DFT results

r2SCAN meta-GGA run on Cs2Sn(IO3)6 (R-3, no. 148) finished: occupation n_5p per Cs atom = 6.0, DOS-weighted average of E − E_VBM over occupied Cs 5p states = -5.32 eV, occupation n_5s per Sn atom = 0.6, DOS-weighted average of E − E_VBM over occupied Sn 5s states = -7.22 eV, occupation n_5p per Sn atom = 0.9, DOS-weighted average of E − E_VBM over occupied Sn 5p states = -4.72 eV
r2SCAN+rVV10 run on La4Bi2SbAs (P2/m, no. 10) finished: occupation n_5d per La atom = 1.9, occupation n_4f per La atom = 0.2, barycentre of the filled part of the La 4f band referenced to the Fermi energy = -1.19 eV, occupation n_6s per Bi atom = 1.6, barycentre of the filled part of the Bi 6s band referenced to the Fermi energy = -10.10 eV, occupation n_6p per Bi atom = 3.7
r2SCAN+rVV10 run on Tl2PoCl6 (P21/c, no. 14) finished: occupation n_6s per Tl atom = 2.0, DOS-weighted average of E − E_VBM over occupied Tl 6s states = -2.75 eV, occupation n_6p per Tl atom = 0.7, occupation n_6p per Po atom = 2.4, occupation n_3p per Cl atom = 5.4, DOS-weighted average of E − E_VBM over occupied Cl 3p states = -1.62 eV
r2SCAN meta-GGA run on IrTeSe2 (P1, no. 1) finished: occupation n_4p per Se atom = 4.2, barycentre of the filled part of the Se 4p band referenced to the Fermi energy = -4.20 eV
r2SCAN meta-GGA run on Y3Ni7As4 (C2/m) finished: occupation n_4d per Y atom = 2.3, barycentre of the filled part of the Y 4d band referenced to the Fermi energy = -3.06 eV, occupation n_3d per Ni atom = 8.9, barycentre of the filled part of the Ni 3d band referenced to the Fermi energy = -1.82 eV, occupation n_4s per As atom = 1.5, barycentre of the filled part of the As 4s band referenced to the Fermi energy = -12.14 eV
r2SCAN+rVV10 run on CsAg3Br6 (P1) finished: occupation n_5p per Cs atom = 6.0, barycentre of the filled part of the Cs 5p band referenced to the Fermi energy = -7.11 eV, occupation n_4d per Ag atom = 9.7, barycentre of the filled part of the Ag 4d band referenced to the Fermi energy = -3.16 eV, occupation n_4p per Br atom = 5.5, barycentre of the filled part of the Br 4p band referenced to the Fermi energy = -2.22 eV
r2SCAN meta-GGA run on RbSbBrF3 (P-1, no. 2) finished: occupation n_4p per Rb atom = 6.0, DOS-weighted average of E − E_VBM over occupied Rb 4p states = -8.85 eV, occupation n_5s per Sb atom = 1.7, DOS-weighted average of E − E_VBM over occupied Sb 5s states = -6.09 eV, occupation n_5p per Sb atom = 1.3, DOS-weighted average of E − E_VBM over occupied Sb 5p states = -4.00 eV
r2SCAN meta-GGA run on K3Sr2SbO6 (C2/m) finished: occupation n_2p per O atom = 5.2, DOS-weighted average of E − E_VBM over occupied O 2p states = -1.13 eV